According to hybrid DFT (HSE06), a (010)-oriented surface of Al2Au2Zn (Pmmn) (10.8 Å thick film) (remark: doubtful) has an electronic density of states near the Fermi level (within about 0.2 eV) of 0.220 states/eV per atom.

At the DFT (r2SCAN) level, Bi5SiS4 (I4/m) shows an electronic density of states near the Fermi level (within about 0.2 eV) of 0.506 states/eV per atom.

At the PBEsol+SOC level, CaCoSn2 (P4/nmm) (at 6 GPa) shows an electronic density of states near the Fermi level (within about 0.2 eV) of 0.739 states/eV per atom.

At the r2SCAN+rVV10 level, Pb2S2Se4Te (C2) shows an electronic density of states near the Fermi level (within about 0.2 eV) of 0.438 states/eV per atom.

At the r2SCAN+SOC level, CFe2SnV (P4/mmm) (remark: not the ground state) shows an electronic density of states near the Fermi level (within about 0.2 eV) of 0.715 states/eV per atom, a largest on-site spin moment of 2.390 μ_B and a maximum on-site orbital magnetic moment (absolute value) of 0.059 μ_B.

According to MS1, titanium tritelluride (P2_1/m) has an electronic density of states near the Fermi level (within about 0.2 eV) of 0.344 states/eV per atom.

At the MS1 level, Al4CoCu2 (P4/mmm) shows an electronic density of states near the Fermi level (within about 0.2 eV) of 0.403 states/eV per atom.

According to DFT (r2SCAN), hafnium lead carbide (P6_3/mmc) (-1.5% isotropic strain within the (0001) plane) has an electronic density of states near the Fermi level (within about 0.2 eV) of 0.397 states/eV per atom, an E_strained − E_unstrained of 7.461 meV/atom and an average of the two in-plane principal stresses (tension taken as positive) of -4.193 GPa.

At the DFT (r2SCAN) level, BaLaO5V2 (P4/mmm) shows an electronic density of states near the Fermi level (within about 0.2 eV) of 0.619 states/eV per atom, a near-E_F spin polarization of 84.76 % and a largest on-site spin moment of 1.651 μ_B.

According to LDA+SOC, L12 MnZn3 (Pm-3m) (remark: not the ground state) has an electronic density of states near the Fermi level (within about 0.2 eV) of 0.608 states/eV per atom, a largest on-site spin moment of 2.493 μ_B and a maximum on-site orbital magnetic moment (absolute value) of 0.012 μ_B. Experimentally, MnZn3 (α) has an ordered moment of 2.5 μB (for Mn, neutron diffraction).

At the DFT-PBEsol level, Ga2Zr (P6/mmm) shows an electronic density of states near the Fermi level (within about 0.2 eV) of 0.187 states/eV per atom and a ⟨v_F⟩ of 4.671 10⁵ m/s.

At the DFT (r2SCAN) level, AuTbY2Zn2 (P-3m1) shows an electronic density of states near the Fermi level (within about 0.2 eV) of 1.246 states/eV per atom, a near-E_F spin polarization of -45.91 % and a largest on-site spin moment of 5.819 μ_B.

According to WC, CrSb2Ti6 (Amm2) (-2% uniaxial strain parallel to [001]) has an electronic density of states near the Fermi level (within about 0.2 eV) of 1.018 states/eV per atom.

At the DFT (r2SCAN) level, AgIn (Pm-3m) shows an electronic density of states near the Fermi level (within about 0.2 eV) of 0.374 states/eV per atom and a ⟨v_F⟩ of 12.46 10⁵ m/s.

According to DFT (r2SCAN), Al5Cu2Ir2Ni (Cm) (+3% isotropic strain within the (010) plane) has an electronic density of states near the Fermi level (within about 0.2 eV) of 0.355 states/eV per atom, an E_strained − E_unstrained of 19.02 meV/atom and an average of the two in-plane principal stresses (tension taken as positive) of 6.841 GPa.

At the r2SCAN+rVV10 level, Co2MnPd (P4mm) (under an applied pressure of 6 GPa) shows an electronic density of states near the Fermi level (within about 0.2 eV) of 0.580 states/eV per atom, a ⟨v_F⟩ of 3.546 10⁵ m/s, a near-E_F spin polarization of -52.39 % and a largest on-site spin moment of 3.731 μ_B.